{"compound": "AgLa₂MnSe₅", "space_group": "#63", "method": "r²SCAN", "elastic constant (C44) [GPa]": 21.3, "elastic constant (C55) [GPa]": 16.6, "elastic constant (C66) [GPa]": 23.8}